First-principles data

| Crystal | Space group | Theory | Energy above hull [meV/atom] | Cohesive energy [eV/atom] | States at Fermi level [per eV per atom] | Unenhanced Sommerfeld coefficient [mJ/(mol K²)] | Density [g/cm³] |
|---|---|---|---|---|---|---|---|
| Zr3Co4Ge2Si2 | Immm | r2SCAN meta-GGA | 0.0 | 5.55 | 0.41 | 10.7 | 7.39 |